DFT results

| compound | space group | theory | result |
|---|---|---|---|
| Ge₂SrZn₂ | No. 139 | r2SCAN | ħω_p (intraband, unscreened) 6.95 eV; lowest unscreened intraband plasma energy over electric-field directions 4.40 eV; first (lowest) plasmon energy 13.26 eV; plasmonic quality factor −ε1/ε2 at 633 nm 0.71; αs (opaque sample) 33 % |
| B₆CrTi₂ | No. 191 | r2SCAN | ħω_p (intraband, unscreened) 3.37 eV; first (lowest) plasmon energy 23.49 eV; αs (opaque sample) 43 %; daylight transmittance of a 10 nm film 23 %; spectral width of the indefinite-permittivity range 0.00 eV; absorptive part ε2 of the interband dielectric function averaged from 800 to 2500 nm 40 |
| Au₂PtSc₃ | No. 123 | r2SCAN | ħω_p (intraband, unscreened) 5.62 eV; lowest unscreened intraband plasma energy over electric-field directions 4.47 eV; first (lowest) plasmon energy 11.92 eV; plasmonic quality factor −ε1/ε2 at 633 nm 0.82; αs (opaque sample) 38 %; daylight transmittance of a 10 nm film 62 % |
| Cr₂MnMoO₈ | No. 65 | r2SCAN+U | ħω_p (intraband, unscreened) 1.57 eV; lowest unscreened intraband plasma energy over electric-field directions 1.11 eV; first (lowest) plasmon energy 0.75 eV; extent of the optically clear region above the plasmon energy 0.17 eV; αs (opaque sample) 74 %; daylight transmittance of a 10 nm film 55 % |
| Ir₅MgW₄ | No. 123 | r2SCAN | ħω_p (intraband, unscreened) 6.39 eV; lowest unscreened intraband plasma energy over electric-field directions 4.97 eV; αs (opaque sample) 38 %; daylight transmittance of a 10 nm film 14 %; spectral width of the indefinite-permittivity range 0.00 eV; absorptive part ε2 of the interband dielectric function averaged from 800 to 2500 nm 29 |
| Au₄InLa₂Sn₃ | No. 115 | r2SCAN | ħω_p (intraband, unscreened) 4.57 eV; lowest unscreened intraband plasma energy over electric-field directions 3.73 eV; first (lowest) plasmon energy 11.69 eV; plasmonic quality factor −ε1/ε2 at 633 nm 0.08; αs (opaque sample) 42 %; daylight transmittance of a 10 nm film 24 % |
| MgCu2-type Fe₂Pr | - | r2SCAN | ħω_p (intraband, unscreened) 3.21 eV; first (lowest) plasmon energy 13.43 eV; plasmonic quality factor −ε1/ε2 at 633 nm 0.14; αs (opaque sample) 38 %; daylight transmittance of a 10 nm film 22 %; absorptive part ε2 of the interband dielectric function averaged from 800 to 2500 nm 46 |
| S₅SiY₆ | No. 12 | r2SCAN | ħω_p (intraband, unscreened) 4.85 eV; lowest unscreened intraband plasma energy over electric-field directions 4.68 eV; first (lowest) plasmon energy 1.97 eV; extent of the optically clear region above the plasmon energy 0.00 eV; plasmonic quality factor −ε1/ε2 at 633 nm 0.08; αs (opaque sample) 42 % |
| IrLaMgZn₂ | No. 44 | r2SCAN | ħω_p (intraband, unscreened) 4.46 eV; lowest unscreened intraband plasma energy over electric-field directions 4.14 eV; first (lowest) plasmon energy 12.83 eV; plasmonic quality factor −ε1/ε2 at 633 nm 0.46; αs (opaque sample) 35 %; daylight transmittance of a 10 nm film 27 % |
| AgScSn | No. 186 | r2SCAN | ħω_p (intraband, unscreened) 1.83 eV; lowest unscreened intraband plasma energy over electric-field directions 1.32 eV; first (lowest) plasmon energy 12.77 eV; αs (opaque sample) 49 %; daylight transmittance of a 10 nm film 22 %; spectral width of the indefinite-permittivity range 0.00 eV |
| GePt₅Sc₆ | No. 10 | r2SCAN | ħω_p (intraband, unscreened) 4.43 eV; lowest unscreened intraband plasma energy over electric-field directions 3.71 eV; first (lowest) plasmon energy 13.02 eV; plasmonic quality factor −ε1/ε2 at 633 nm 0.60; αs (opaque sample) 39 %; daylight transmittance of a 10 nm film 49 % |
| Au₄Ba₃Cu₂ | No. 12 | r2SCAN | ħω_p (intraband, unscreened) 3.94 eV; lowest unscreened intraband plasma energy over electric-field directions 3.09 eV; first (lowest) plasmon energy 7.30 eV; plasmonic quality factor −ε1/ε2 at 633 nm 0.22; αs (opaque sample) 50 %; daylight transmittance of a 10 nm film 41 % |